Computed values

Formula, Symmetry, Functional, Result
cesium tetrachlorocuprate (Cs2CuCl4), Pnma, HSEsol, unit-cell volume 898.5 Å³; number of formula units Z 4; volume per atom 32.09 Å³
lutetium palladium boride (LuPdB), P63/mmc, DFT-r2SCAN, unit cell volume (Z = 2) 94.98 Å³
gold aluminum oxide (Au5Al6O12), P-62m, DFT-r2SCAN, volume of the conventional unit cell (Z = 1) 259.4 Å³
Co4P4Te3Se, Pc, DFT-PBEsol, volume of the unit cell 380.2 Å³; number of formula units Z 2
MnP-type vanadium arsenide, -, DFT-PBE, unit cell volume (8 atoms) 123.1 Å³
Mn2Fe3Ga3, C2/m, DFT-r2SCAN, cell volume V 209.4 Å³; number of atoms in the cell 16
hafnium copper germanide (HfCuGe), P63/mmc, DFT (LDA), conventional cell volume (Z = 2) 91.10 Å³
vanadium manganese hydride (VMn2H2), C2/m, DFT-r2SCAN, unit-cell volume (10 atoms) 91.00 Å³
rubidium bromide (RbBr), R3m, DFT (LDA), volume of the conventional unit cell (hexagonal axes) 442.7 Å³; number of formula units Z 6
titanium aluminide (TiAl), P4/mmm, OFR2, volume of the unit cell 98.51 Å³; number of atoms in the cell 6
SnGePb4, P-3m1, DFT-PBEsol, cell volume V 437.3 Å³; number of atoms in the cell 12
CdBe2S2Se, Imm2, r2SCAN+D4, cell volume V 217.2 Å³; number of atoms in the cell 12
scheelite-type scandium vanadate, -, DFT-r2SCAN, conventional cell volume (Z = 4) 251.6 Å³; volume per atom 10.48 Å³
TlGeN2, P63/mmc, DFT-PBEsol, unit cell volume 131.0 Å³; number of formula units Z 2
FeNi5, P2/m, DFT-r2SCAN, unit cell volume (Z = 1) 64.32 Å³
CsHgScSe3, Cmcm, DFT-r2SCAN, volume of the unit cell (24 atoms) 719.5 Å³